Simulation summary

compound & method & remark & result \\
\hline
TiAl(101) on HfO2(100) (polar orthorhombic hafnia structure) & r2SCAN+rVV10 with HSE06 band edges & - & electron barrier 1.62 eV \\
B2 TiTc (100)/tetragonal ScVO$_{4}$ (110) Schottky contact & r2SCAN+rVV10 with HSE06 band edges & this method failed a lab check: a barrier's change between two metals on one substrate & electron barrier 0.399 eV; hole barrier 3.74 eV \\
Zr on GaP(110) & r2SCAN with HSE06 band edges & this method failed a lab check: a barrier's change between two contacts on one III–V crystal; this method failed a lab check: a barrier's change between two nitrides or other such compounds on Si or Ge & electron barrier 1.18 eV; hole barrier 1.06 eV \\
RhSi on BAs(110) & r2SCAN with HSE06 band edges & this method failed a lab check: a barrier's change between two contacts on one III–V crystal; this method failed a lab check: a barrier's change between two nitrides or other such compounds on Si or Ge & electron barrier 1.57 eV; hole barrier 0.19 eV \\
C40 TaGe$_{2}$ (0001)/hexagonal CuI (0001)A Schottky contact & r2SCAN+rVV10 with HSE06 band edges & this method failed a lab check: a barrier's change between two metals on one substrate & electron barrier 1.64 eV; hole barrier 0.957 eV \\
tetragonal CoSn$_{2}$ (110)/c-BN (110) Schottky contact & r2SCAN+rVV10 with HSE06 band edges & this method failed a lab check: a barrier's change between two metals on one substrate & electron barrier 2.47 eV; hole barrier 3.32 eV \\
cubic ZrC (100)/cubic SrS (100) Schottky contact & r2SCAN+rVV10 with HSE06 band edges & this method failed a lab check: a barrier's change between two metals on one substrate & electron barrier 1.69 eV; hole barrier 1.73 eV \\
Ni$_{2}$In$_{3}$ contact on InAs (110) & r2SCAN with HSE06 band edges & this method failed its lab check & electron barrier -0.37 eV; hole barrier 0.62 eV \\